Calculations on Li₂SrSe₂ (P-3m1) with DFT (r2SCAN) yield an effective hole mass parallel to the ab plane of 0.79 m_e and a hole mass parallel to the c-axis of 1.5 m_e.
Calculations on Ba2MnTe3 (Pnma) with r2SCAN+rVV10 yield a hole mass parallel to the c-axis of 0.94 m_e, a hole effective mass along the a axis of 1.6 m_e and an effective hole mass parallel to b of 3.8 m_e.
Calculations on Cs2Ti6O13 (C2/m) with DFT (r2SCAN) yield an effective hole mass parallel to b of 1.8 m_e, a hole effective mass at 15° from the a axis of 5.9 m_e and a hole effective mass mh* at 15° from the (001) normal of 9.8 m_e.
With r2SCAN+rVV10, we obtain for Cm2SiCl2 (P-3m1) an effective hole mass parallel to the ab plane of 0.84 m_e and a hole mass parallel to the c-axis of 22 m_e.
With r2SCAN+rVV10, we obtain for C₄H₆N₄O₃S₂ (P-1) an effective mass of holes at 17° to the ac-plane normal of 5.9 m_e, a hole effective mass at 12° from the a axis of 20 m_e and a hole effective mass mh* at 5° from the (001) normal of 45 m_e.
With DFT (r2SCAN), we obtain for Bi₆MgO₈(SO₄)₂ (C2) a hole effective mass mh* at 4° from the (001) normal of 2.9 m_e, an effective hole mass parallel to b of 9.3 m_e and a hole effective mass at 4° from the a axis of 22 m_e.
With r2SCAN+rVV10, we obtain for ZnScInSe₃ (Cmcm) a hole mass parallel to the c-axis of 0.46 m_e, a hole effective mass along the a axis of 1.2 m_e and an effective hole mass parallel to b of 1.3 m_e.
With DFT (r2SCAN), we obtain for K₂BaCe₃O₈ (R3m) an effective hole mass parallel to the ab plane of 3.6 m_e and a hole mass parallel to the c-axis of 18 m_e.
With DFT (r2SCAN), we obtain for BaLa2Sc2O7 (P42/mnm) an effective hole mass parallel to the ab plane of 6.0 m_e and a hole mass parallel to the c-axis of 11 m_e.
With r2SCAN+U, we obtain for Mn₅Ti(PO₄)₆ (P1) an effective mass of holes in a direction inclined at 17° to [101] of 1.5 m_e, an effective mass of holes in a direction inclined at 6° to [1−1−1] of 6.6 m_e and an effective mass of holes in a direction inclined at 18° to [110] of 12 m_e.
Calculations on RbK₂SbF₆ (R3) with DFT (r2SCAN) yield an effective hole mass parallel to the ab plane of 19 m_e and a hole mass parallel to the c-axis of 9.6 m_e.
Calculations on Rb3Au2TlBi2 (Pm) with r2SCAN+rVV10 yield an effective hole mass parallel to b of 0.27 m_e, an effective mass of holes in a direction inclined at 4° to [101] of 0.48 m_e and an effective mass of holes in a direction inclined at 10° to [10−1] of 0.72 m_e.